Calculated properties

Tm3O4Br in Cmcm
functional: DFT (PBE)
remark: 4f moments left out
total spin moment: 0.00 μB per formula unit

Sc5Pt2 in C2/c
functional: DFT (r2SCAN)
total spin moment: 0.00 μB per formula unit

K2TaNbO6 in Cm
functional: DFT (r2SCAN)
total spin moment: 0.00 μB per formula unit

UFe2P2 in P4/nmm
functional: MS1
total spin moment: 0.18 μB per formula unit

Tl6PbI10 in P-31c
functional: r2SCAN+rVV10
total spin moment: 0.00 μB per formula unit

RuPd7Pt in Imm2
functional: DFT (r2SCAN)
remark: doubtful; another spin order may be lower
total spin moment: 5.96 μB per formula unit

Mg2Ge3O8 in P4332
functional: hybrid DFT (HSE06)
total spin moment: 0.00 μB per formula unit

Cu3Rh2PtNi2 in Cm
functional: hybrid DFT (HSE06)
remark: another spin order may be lower
total spin moment: 4.08 μB per formula unit

CoPd in R-3m
functional: DFT (LDA)
total spin moment: 2.18 μB per formula unit

BaSrLaAlO5 in Fmmm
functional: hybrid DFT (HSE06)
total spin moment: 0.00 μB per formula unit

K2MoCl2F4 in C2/m
functional: r2SCAN+U
total spin moment: 2.00 μB per formula unit

ErAuAl4Ge2 in R-3m
functional: DFT (r2SCAN)
remark: 4f moments left out
total spin moment: 0.00 μB per formula unit

Mn2Co3NiAu2N in Fmm2
functional: hybrid DFT (HSE06)
remark: another spin order may be lower
total spin moment: 13.90 μB per formula unit

VRhO3 in R3c
functional: PBE+U
remark: another spin order may be lower
total spin moment: 2.0 μB per formula unit

RuNi6Cu in P4/mmm
functional: r2SCAN+rVV10
total spin moment: 5.84 μB per formula unit

NaZrRuH6 in F-43m
functional: DFT (r2SCAN)
total spin moment: 0.78 μB per formula unit

half-Heusler LaPdBi
functional: DFT (r2SCAN)
total spin moment: 0.00 μB per formula unit

Ti2NiP2 in Cmc21
functional: DFT (r2SCAN)
total spin moment: 0.00 μB per formula unit

ScWTcRu in F-43m
functional: DFT (r2SCAN)
total spin moment: 0.00 μB per formula unit

Tm10Zr4O23 in Amm2
functional: r2SCAN0
remark: 4f moments left out
total spin moment: 0.00 μB per formula unit

AuBe5-type ZrNi5 in F-43m
functional: DFT (r2SCAN)
total spin moment: 1.58 μB per formula unit

K2MgSnTe4 in I-42m
functional: hybrid DFT (HSE06)
total spin moment: 0.00 μB per formula unit

MgMoF6 in Fm-3m
functional: r2SCAN+SOC
remark: another spin order may be lower
total spin moment: 2.00 μB per formula unit

BiSn2Te2 in R-3m
functional: DFT (r2SCAN)
total spin moment: 0.00 μB per formula unit